Task: estimate the r2SCAN+rVV10 result for monoclinic AuSb2As2 in C2/m, no. 12.
Answer: energy above the hull (EAH) 100 meV per atom, E_coh 3.04 eV per atom, total DOS at the Fermi energy 0.30 per eV per atom, Sommerfeld constant without mass enhancement 3.60 mJ/(mol K²), density 8.32 g/cm³ and formation energy E_f calculated with spin–orbit coupling (SOC) 0.067 eV per atom

Q: What does PBEsol+DMFT give for BaNi3P2 in C2/m?
A: The Sommerfeld coefficient is 12.348 mJ/(mol K²).

Q: What does r2SCAN meta-GGA give for cubic MgPdCuSn in F-43m, no. 216?
A: The energy above the hull (EAH) is 66 meV per atom, the E_coh is 3.60 eV per atom, the total DOS at the Fermi energy is 0.23 per eV per atom, the Sommerfeld constant without mass enhancement is 2.20 mJ/(mol K²), the density is 7.96 g/cm³ and the formation energy E_f calculated with spin–orbit coupling (SOC) is -0.359 eV per atom.

Task: estimate the r2SCAN meta-GGA result for rhombohedral Ti8C3ON4 in R-3m, no. 166.
Answer: energy above the hull (EAH) 15 meV per atom, E_coh 6.87 eV per atom, total DOS at the Fermi energy 0.34 per eV per atom, Sommerfeld constant without mass enhancement 12.8 mJ/(mol K²) and density 5.23 g/cm³

Q: What does PBEsol+DMFT give for rhombohedral GdNiGa4Ge2 in R-3m, no. 166?
A: The Sommerfeld coefficient is 4.160 mJ/(mol K²).

Q: What does r2SCAN meta-GGA give for Pb-alloyed Cu2Sb (Pb site fraction 2/8 on the Sb sublattice)?
A: The volumetric change from elements to compound is -9.67 %, the energy of formation ΔEf is 0.0617 eV/atom and the E(compound) − E(competing phases) is 0.062 eV/atom.

Task: estimate the r2SCAN meta-GGA result for monoclinic NiIrGa in Cm, no. 8.
Answer: energy above the hull (EAH) 23 meV per atom, E_coh 5.17 eV per atom, total DOS at the Fermi energy 0.49 per eV per atom, Sommerfeld constant without mass enhancement 3.48 mJ/(mol K²), density 13.78 g/cm³ and formation energy E_f calculated with spin–orbit coupling (SOC) -0.290 eV per atom

Task: estimate the r2SCAN meta-GGA result for orthorhombic calcium gallium sulfide (CaGa2S4) in Fddd, no. 70.
Answer: vibrational entropy at 50 K 18.2 J/(mol K), vibrational entropy at 100 K 61.6 J/(mol K), vibrational entropy at 200 K 142.1 J/(mol K), vibrational entropy at 298 K 201.6 J/(mol K), vibrational entropy at 600 K 317.1 J/(mol K) and vibrational entropy at 1000 K 404.6 J/(mol K)

Q: What does r2SCAN meta-GGA give for monoclinic Sr2Cu2ZrS5 in C2/m, no. 12?
A: The molar heat capacity at constant volume at 50 K is 72 J/(mol K), the molar heat capacity at constant volume at 100 K is 150 J/(mol K), the molar heat capacity at constant volume at 200 K is 213 J/(mol K), the molar heat capacity at constant volume at 298 K is 232 J/(mol K), the molar heat capacity at constant volume at 600 K is 245 J/(mol K) and the molar heat capacity at constant volume at 1000 K is 248 J/(mol K).

Task: estimate the r2SCAN meta-GGA result for orthorhombic HfCuB in Cmcm, no. 63.
Answer: energy above the hull (EAH) 22 meV per atom, E_coh 6.09 eV per atom, total DOS at the Fermi energy 0.23 per eV per atom, Sommerfeld constant without mass enhancement 1.65 mJ/(mol K²), density 11.31 g/cm³ and formation energy E_f calculated with spin–orbit coupling (SOC) -0.605 eV per atom

Experiment gives TaB (CrB type, Cmcm) a heat capacity of 47.34 J/(mol K).
Task: estimate the r2SCAN, harmonic, at constant volume result for TaB in I41/amd.
Answer: harmonic vibrational heat capacity at 298 K calculated with r2SCAN 37.4 J/(mol K)

Q: What does r2SCAN meta-GGA give for orthorhombic VMoB4 in Immm, no. 71?
A: The energy above the hull (EAH) is 94 meV per atom, the E_coh is 6.36 eV per atom, the total DOS at the Fermi energy is 0.42 per eV per atom, the Sommerfeld constant without mass enhancement is 5.88 mJ/(mol K²) and the density is 6.36 g/cm³.

Q: What does r2SCAN meta-GGA give for orthorhombic HfPdSb in Pnma, no. 62?
A: The energy above the hull (EAH) is 117 meV per atom, the E_coh is 4.96 eV per atom, the total DOS at the Fermi energy is 0.33 per eV per atom, the Sommerfeld constant without mass enhancement is 2.31 mJ/(mol K²), the density is 11.64 g/cm³ and the formation energy E_f calculated with spin–orbit coupling (SOC) is -0.617 eV per atom.

Q: What does PBEsol+DMFT give for tetragonal Hf2MoGe2 in P4/mbm, no. 127?
A: The Sommerfeld coefficient is 3.290 mJ/(mol K²).

Q: What does r2SCAN meta-GGA give for CaCo5Ge3 in Cmcm?
A: The energy above the hull (EAH) is 69 meV per atom, the E_coh is 4.33 eV per atom, the total DOS at the Fermi energy is 0.48 per eV per atom, the Sommerfeld constant without mass enhancement is 10.17 mJ/(mol K²) and the density is 6.94 g/cm³.

Q: What does PBEsol+DMFT give for tetragonal Hf2Pt2Co2ZnGa in P-4m2, no. 115?
A: The Sommerfeld coefficient is 48.960 mJ/(mol K²).